tetragonal magnesium rhodium iridium boride (MgRhIr<sub>2</sub>B) in P4/mmm, #123; r2SCAN meta-GGA; CIELAB lightness L* 79; CIELAB red-green coordinate a* -2; CIELAB b* (+ yellow, − blue) 0.00; C*<sub>ab</sub> 2
monoclinic BiNi<sub>2</sub>BP<sub>2</sub>O<sub>10</sub> in P2<sub>1</sub>/m, #11, at a temperature of 300 K; r²SCAN+U; lattice thermal conductivity (κ<sub>l</sub>) along [100] 3.5 W/m·K; lattice thermal conductivity along the b axis 2.4 W/m·K; lattice part of the thermal conductivity along c 3.5 W/m·K
tetragonal Rb<sub>2</sub>NaNbOF<sub>5</sub> in I4mm, #107; r2SCAN meta-GGA; Rb 4p orbital occupancy per atom 6.0; VBM-referenced center of mass of the occupied Rb 4p partial DOS -11.97 eV; Nb 4d orbital occupancy per atom 2.7; VBM-referenced center of mass of the occupied Nb 4d partial DOS -4.89 eV; O 2p orbital occupancy per atom 4.8; VBM-referenced center of mass of the occupied O 2p partial DOS -4.68 eV
monoclinic nickel protactinium oxide (Ni<sub>3</sub>Pa<sub>2</sub>O<sub>8</sub>) in C2/m, #12; r²SCAN+U; atomic volume 12.2 Å3/atom
pyrochlore Gd<sub>2</sub>Ti<sub>2</sub>O<sub>7</sub>, temperature: 300; Boltzmann equation in the hybrid HSE06; average phonon linewidth-to-frequency ratio at room temperature from the Boltzmann transport equation with HSE06 26.88 %
tetragonal ordered Mg<sub>0.2</sub>Cd<sub>0.4</sub>Hg<sub>0.4</sub>Se in I-4m2, #119, -2.4% [110] uniaxial strain; r2SCAN meta-GGA (remark: without LO-TO splitting); maximum zone-center phonon frequency (no LO-TO splitting) 298 cm⁻¹
monoclinic Cs<sub>2</sub>B<sub>2</sub>S<sub>7</sub> in C2/c, #15; r²SCAN+rVV10; magnitude of e²qQ/h at the B site 0.220 MHz; highest zero-field quadrupole resonance frequency of the B nuclei 0.126 MHz
Mn2ScInO6 in R3, at 300 K; r²SCAN+U; heat-carrier mean free path (median) 60 nm; median speed of heat-carrying phonons 3.5 km s⁻¹; median phonon scattering time for heat-carrying modes 13 ps
monoclinic CuGe<sub>2</sub>As<sub>3</sub> in Cc, #9, (110) facet, top layer As, then Ge and As and, on the other side, top layer Cu, then As; r2SCAN meta-GGA; mean surface excess energy per unit area 0.80 J/m²; directionally averaged mean tensile surface stress f 0.7 N/m
Li6TeO6 in R-3; r2SCAN meta-GGA; heat of formation -1.96 eV atom⁻¹
tetragonal strontium magnesium copper germanide (Sr<sub>2</sub>MgCu<sub>4</sub>Ge<sub>3</sub>) in P-4m2, #115; r2SCAN meta-GGA; ε<sub>2</sub>^inter(0.5 eV) 59; ε<sub>2</sub>^inter(0.75 eV) 33; ε<sub>2</sub>^inter(1 eV) 24; ε<sub>2</sub>^inter(1.25 eV) 18; ε<sub>2</sub>^inter(1.5 eV) 16; ε<sub>2</sub>^inter(2 eV) 9.8
Hf8SiC3 in R-3m; DFT (PBEsol); density of electronic states g(E) within roughly 0.4 eV on either side of the Fermi level 0.498 states/eV per atom